PBE+D3(BJ) predicts that CdIn2Se4 (P-42m) has a unit-cell volume of 201.1 Å³, a number of atoms in the cell of 7 and a volume per atom of 28.73 Å³.
MACE-MPA-0 (machine-learned potential) gives Zr2CN (R-3m) a unit cell volume (hexagonal axes) of 151.2 Å³ and a number of atoms in the cell of 12.
PBEsol predicts that ZnSnN2 (R3m) has a unit cell volume (hexagonal axes) of 162.0 Å³, a number of formula units Z of 3 and a volume per atom of 13.50 Å³.
PBEsol predicts that HgCuSe2 (P3m1) has a cell volume V (8 atoms) of 189.3 Å³.
r2SCAN gives K2SrWO5 (Fmm2) a volume of the unit cell of 636.5 Å³, a number of formula units Z of 4 and a volume per atom of 17.68 Å³.
MACE-MPA-0 (machine-learned potential) predicts that AuAgBr2 (R3m) has a unit-cell volume (hexagonal axes) of 374.9 Å³, a number of formula units Z of 3 and a volume per atom of 31.24 Å³.
r2SCAN predicts that CaNi5As2 (Immm) has a unit cell volume (16 atoms) of 222.6 Å³.
PBEsol gives Au2MgInSn (P-6m2) a volume of the unit cell (10 atoms) of 220.2 Å³.
SevenNet-l3i5 (machine-learned potential) gives CoAl (Pnma) a unit cell volume of 97.45 Å³, a number of atoms in the cell of 8 and a volume per atom of 12.18 Å³.
OFR2 gives Na2BaPtO4 (I-4m2) a volume of the conventional unit cell (16 atoms) of 239.3 Å³.
PBE+U predicts that MnB4O7 (Pmn2_1) has a volume of the conventional unit cell of 199.9 Å³, a number of atoms in the cell of 24 and a volume per atom of 8.330 Å³.
PBEsol gives La2YAlO6 (P3m1) a volume of the unit cell of 135.4 Å³ and a number of formula units Z of 1.
PBE+U gives Sb2Fe2Al2O9 (Pbam) a unit cell volume (30 atoms) of 395.4 Å³.
optB86b-vdW gives K2FeGe3Se8 (P2_1) a conventional cell volume of 1573 Å³ and a number of atoms in the cell of 56.
r²SCAN+rVV10 gives V3O6(AsO4) (P-4m2) a unit cell volume (Z = 1) of 172.3 Å³.
r²SCAN-L predicts that NaGaSe2 (I-42d) has a conventional cell volume of 417.1 Å³ and a number of formula units Z of 4.